Calculated properties

Compound & Space group & System & Functional & Remark & Surface ionisation energy [eV] \\
\hline
Mo2S2SeTe & Cm, No. 8 & two-dimensional crystal, 1 layer & r²SCAN & doubtful & 5.86 \\
mitscherlichite (K2CuCl4·2H2O) & - & (101) face, top layer H, then Cl, from the bulk band edges & r²SCAN & - & 5.75 \\
Bi3SbGa2Te9 & Cm & sheet, 1 layer & optB88-vdW & doubtful & 5.10 \\
BiCuSF2 & Cmcm, No. 63 & (001) face, top layer a half-occupied layer of Cu, then F, from the bulk band edges & HSE & - & 7.31 \\
Ca5Ga2Sb6 & Pbam, No. 55 & (110) face, top layer Ga, then Sb, from the bulk band edges & r²SCAN+rVV10 & - & 4.53 \\
Cu2ZrTe2Se & C2/m, No. 12 & (100) face, top layer Cu, then TeSe, from the bulk band edges & HSE & - & 4.83 \\
ZnInCrS4 & Imma, No. 74 & (110) face, top layer a half-occupied layer of Zn, then S, from the bulk band edges & HSE & - & 6.58 \\
Y3ScO6 & R-3, No. 148 & (21-34) face & r²SCAN & - & 4.80 \\